AgAu2O4 (I41/a, No. 88); DFT-r2SCAN; site moments (Ag): 0.40 μB; site moments (Au): 0.04 μB; site moments (O): 0.13 μB
La5CoSn (P4/mmm, No. 123); DFT-r2SCAN; site moments (Co): 1.18 μB; site moments (Sn): -0.06 μB
FePt2 (Cmcm); DFT-r2SCAN; site moments (Fe): 3.38 μB
RbSrTiCl6 (Cc, No. 9); r²SCAN+U+rVV10; site moments (Ti): 0.83 μB
Y9Mg3C2 (P-3m1); DFT-r2SCAN; site moments (C): -0.04 μB
RbCrSe2 (R-3m); r²SCAN+rVV10; site moments (Cr): 3.00 μB; site moments (Se): -0.11 μB
Nb2MoO6 (C2/m); r²SCAN+U; site moments (Mo): 1.63 μB
HfTiMn2 (Fm-3m, No. 225); DFT-r2SCAN; site moments (Hf): -0.37 μB; site moments (Ti): -1.25 μB; site moments (Mn): 3.03 μB